DFT results

Compound	Symmetry	System	Theory	Remark	Result
DyB2C2	P4/mbm	(001) surface, ending in half a plane of Dy over B2C2	DFT-r2SCAN	-	outer atoms move out from slab middle (Dy) -0.15 Å
Sr-Ag-Ga compound SrAg2Ga2	I4/mmm	-	DFT-r2SCAN	-	formation energy -0.27 eV per atom
scandium rhodium aluminum boride (Sc2Rh5AlB2)	P4/mbm	-	DFT-r2SCAN	-	plasma frequency 2.60 eV; rms Fermi velocity 3.66 ×10⁵ m/s; resistivity times mean free path 28.7 ×10⁻¹⁶ Ω m²; lowest plasma frequency 2.12 eV; highest plasma frequency 3.36 eV; resistivity times mean free path along best axis 18.0 ×10⁻¹⁶ Ω m²
MnSbSe2Br	Pnma	-	r2SCAN+rVV10	-	sizes of spin moments (with spin-orbit coupling, Mn) 4.37 μB
V-Ru-Ga compound VRuGa	I4mm	-	DFT-HSE06	-	density of states within about 0.2 eV of the Fermi level 0.280 states/eV per atom; mean Fermi velocity 4.373 10⁵ m/s
cerium titanium tantalum nitride (Ce2TiTaN5)	Cmc2_1	-	DFT-r2SCAN	-	nearest neighbours (Ti–N) 1.90 Å; nearest neighbours (Ta–N) 2.01 Å; nearest neighbours (Ce–N) 2.31 Å
Ca3SnTe4	Pm-3m	-	DFT-r2SCAN	-	volume 32.8 Å³ per atom
lithium rhodium titanium oxide (LiRhTiO4)	Imma	-	DFT-r2SCAN	-	mean electron effective mass 2.60 electron masses
Mg-Zr-Ag-Sn compound MgZrAgSn	Pmmm	-	DFT-r2SCAN	-	electrons per atom (filled shells, Sn 5p) 3.3; band centre from the Fermi level (filled shells, Sn 5p) -3.14 eV
zinc beryllium selenide (ZnBeSe2)	Cm	-	DFT-r2SCAN	signs depend on the cell's orientation	Pockels coefficient (r11) -1.08 pm/V; Pockels coefficient (r42) 0.86 pm/V; Pockels coefficient (r31) 0.66 pm/V; Pockels coefficient (r23) 0.66 pm/V; Pockels coefficient (r33) -0.63 pm/V; Pockels coefficient (r53) 0.58 pm/V
Zr-Co-Cu compound Zr4CoCu3	Pmm2	neutral vacancy on the Zr sublattice (next to 7 Cu), 32-atom cell, chemical potentials of the pure elements	rMS-RPBEl	doubtful: it includes the strain energy of another functional's geometry	formation energy 2.79 eV
tantalum gold silicide (Ta2AuSi)	P4/mmm	-	DFT-HSE06	-	lowest optical phonon at the zone centre (negative if imaginary) 92.48 cm⁻¹